With HSE06, we obtain for Bi(CO3)F (space group Amm2) a volume of the conventional unit cell (12 atoms) of 168.1 Å³ and a volume per atom of 14.01 Å³. Calculations on K5PdSb2 (space group R-3m) with r²SCAN yield a volume of the unit cell (hexagonal axes, 24 atoms) of 865.0 Å³. With r2SCAN+rVV10, we obtain for SeOCl2 (space group P-1) a cell volume of 192.9 Å³ and a number of formula units Z of 2. With PET-OMAD-S (machine-learned potential), we obtain for Pb2Sn4TeSe5 (space group C2) a cell volume of 667.1 Å³ and a number of formula units Z of 2. Calculations on Ag₂InGaSe₄ (space group I4̄) with r²SCAN yield a unit cell volume (16 atoms) of 423.2 Å³. Calculations on CuNi9O10 (space group P-1) with r2SCAN+U yield a unit cell volume (Z = 1) of 183.6 Å³. Calculations on Ca6SnSe2S6 (space group Fm-3m) with r²SCAN yield a cell volume (Z = 4) of 1514 Å³. With r²SCAN, we obtain for Zr₃AlN (space group Cmcm) a unit cell volume of 349.8 Å³ and a number of formula units Z of 4. Calculations on zinc blende cadmium selenide with PET-OMAD-S (machine-learned potential) yield a unit-cell volume (Z = 4) of 225.2 Å³. With SevenNet-l3i5 (machine-learned potential), we obtain for Mg₂ZnAl (space group P6₃/mmc) a volume of the unit cell (8 atoms) of 153.7 Å³. Calculations on VPF (space group Cmmm) with MACE-MPA-0 (machine-learned potential) (remark: not the ground state; doubtful: it relaxed to a cell whose proportions differ from the given one's by over 8%) yield a conventional cell volume (12 atoms) of 199.4 Å³. Calculations on La₄O₂NTe₂F (space group C222) with r²SCAN yield a cell volume V (20 atoms) of 457.0 Å³ and a volume per atom of 22.85 Å³. With MACE-MPA-0 (machine-learned potential), we obtain for Ta₂CN (space group P3m1) a volume of the conventional unit cell (Z = 1) of 52.08 Å³ and a volume per atom of 13.02 Å³. Calculations on cubic perovskite thallium cadmium fluoride with rev-vdW-DF2 yield a unit cell volume (5 atoms) of 87.35 Å³. With r2SCAN+U, we obtain for Na4CaFe3(PO4)4 (space group P-1) a volume of the unit cell (28 atoms) of 320.6 Å³ and a volume per atom of 11.45 Å³. With PBE, we obtain for NaLaTi2O6 (space group Amm2) a unit cell volume of 239.6 Å³ and a number of formula units Z of 2.